Calculated properties

Be2TeSe (P-4m2) by G0W0@r²SCAN => one-shot GW band gap 3.25 eV
ZrSnTe4 (Cmc21) by G0W0@r²SCAN => one-shot GW band gap 0.67 eV
cubic caesium potassium antimonide (CsK2Sb) (Fm-3m) by G0W0@r²SCAN => one-shot GW band gap 2.24 eV [measured: band gap 1.0 eV]
triclinic Bi2O5S (P1) by G0W0@r²SCAN => one-shot GW band gap 3.64 eV
tetragonal ZnBa2Ge2O7 (P-421m) by G0W0@r²SCAN => one-shot GW band gap 6.01 eV